Zr3Pt2RhZn3 (P-62m); PET-OMAD-S (machine-learned potential); volume of the conventional unit cell: 150.0 Å³; number of atoms in the cell: 9
Ag2CaSi2 (I4/mmm, #139); DFT-LDA; volume of the conventional unit cell: 180.1 Å³; number of atoms in the cell: 10